First-principles data

Compound  Space group  Case  Theory  Remark  Result
cubic AsCa₃N  -  holes  r²SCAN+SOC  The undoped crystal's own electrons and holes change the coefficient by 10 μV/K or more up to 10¹⁸ per cm³ at 900 K, and the second set's often at heavier doping and lower temperature too. Those values hang on the gap, and on giving electrons and holes the same relaxation time. r2SCAN usually makes a gap too narrow. HSE06 gives these bands a gap of 1.44 eV  highest power factor over relaxation time (with a coefficient of at least 100 microvolt per K, 300 K) 4.5 ×10¹⁰ W/(m K² s)
Ag₃Al₂Ga₂  #12  -  DFT (r2SCAN)  -  plasma frequency 5.92 eV; rms Fermi velocity 10.8 ×10⁵ m/s; resistivity times mean free path 15.9 ×10⁻¹⁶ Ω m²; lowest plasma frequency 5.19 eV; highest plasma frequency 6.80 eV; resistivity times mean free path along best axis 12.7 ×10⁻¹⁶ Ω m²